{"formula": "CuRhCaSr", "sg": "Amm2", "xc": "r2SCAN", "interband ε_2 at 3 eV": 9.9, "interband ε_2 at 5 eV": 3.3}
{"formula": "Ni5YSb3", "sg": "Cmcm", "xc": "r2SCAN", "interband ε_2 at 0.5 eV": 69, "interband ε_2 at 0.75 eV": 42, "interband ε_2 at 1 eV": 34, "interband ε_2 at 1.25 eV": 28, "interband ε_2 at 1.5 eV": 19, "interband ε_2 at 2 eV": 16}
{"formula": "IrV2N", "sg": "R-3m", "xc": "r2SCAN", "interband ε_2 at 0.5 eV": 69, "interband ε_2 at 0.75 eV": 66, "interband ε_2 at 1 eV": 48, "interband ε_2 at 1.25 eV": 43, "interband ε_2 at 1.5 eV": 47, "interband ε_2 at 2 eV": 29}
{"formula": "Pt3PdTi2", "sg": "Cmmm", "xc": "r2SCAN", "interband ε_2 at 0.5 eV": 50, "interband ε_2 at 0.75 eV": 34, "interband ε_2 at 1 eV": 36, "interband ε_2 at 1.25 eV": 43, "interband ε_2 at 1.5 eV": 36, "interband ε_2 at 2 eV": 28}
{"formula": "Ca7Sb3N2", "sg": "Cmmm", "xc": "r2SCAN", "interband ε_2 at 0.5 eV": 12, "interband ε_2 at 0.75 eV": 2.7, "interband ε_2 at 1 eV": 3.3, "interband ε_2 at 1.25 eV": 4.5, "interband ε_2 at 1.5 eV": 4.0, "interband ε_2 at 2 eV": 2.3}
{"formula": "Au2NiCa8", "sg": "C2/m", "xc": "r2SCAN", "interband ε_2 at 0.5 eV": 69, "interband ε_2 at 0.75 eV": 43, "interband ε_2 at 1 eV": 27, "interband ε_2 at 1.25 eV": 19, "interband ε_2 at 1.5 eV": 15, "interband ε_2 at 2 eV": 8.0}
{"formula": "MoRh6Ga", "sg": "P4/mmm", "xc": "r2SCAN", "interband ε_2 at 3 eV": 23, "interband ε_2 at 5 eV": 6.9}
{"formula": "Au4Cu2Pd5", "sg": "C2/m", "xc": "r2SCAN", "interband ε_2 at 3 eV": 10, "interband ε_2 at 5 eV": 5.0}
{"formula": "Mn5MoV4", "sg": "P4/mmm", "xc": "r2SCAN", "interband ε_2 at 0.5 eV": 60, "interband ε_2 at 0.75 eV": 38, "interband ε_2 at 1 eV": 26, "interband ε_2 at 1.25 eV": 26, "interband ε_2 at 1.5 eV": 22, "interband ε_2 at 2 eV": 18}
{"formula": "SnNb3Ti4", "sg": "P4/mmm", "xc": "r2SCAN", "interband ε_2 at 3 eV": 16, "interband ε_2 at 5 eV": 11}
{"formula": "V5Sb", "sg": "Cmmm", "xc": "r2SCAN", "interband ε_2 at 3 eV": 25, "interband ε_2 at 5 eV": 8.9}
{"formula": "Zr4MgSc3", "sg": "P-1", "xc": "r2SCAN", "interband ε_2 at 0.5 eV": 77, "interband ε_2 at 0.75 eV": 58, "interband ε_2 at 1 eV": 47, "interband ε_2 at 1.25 eV": 35, "interband ε_2 at 1.5 eV": 27, "interband ε_2 at 2 eV": 21}
{"formula": "AlTiZr", "sg": "P6_3/mmc", "xc": "r2SCAN", "interband ε_2 at 3 eV": 18, "interband ε_2 at 5 eV": 5.8}
{"formula": "Al2ZnSc", "sg": "Ama2", "xc": "r2SCAN", "interband ε_2 at 3 eV": 18, "interband ε_2 at 5 eV": 11}
{"formula": "ordered Y3PSe0.5S1.5", "sg": "C2/m", "xc": "r2SCAN", "interband ε_2 at 0.5 eV": 84, "interband ε_2 at 0.75 eV": 19, "interband ε_2 at 1 eV": 7.2, "interband ε_2 at 1.25 eV": 3.4, "interband ε_2 at 1.5 eV": 2.0, "interband ε_2 at 2 eV": 1.1}
{"formula": "Zn4CuPt3Sr2", "sg": "P-4m2", "xc": "r2SCAN", "interband ε_2 at 3 eV": 9.6, "interband ε_2 at 5 eV": 4.3}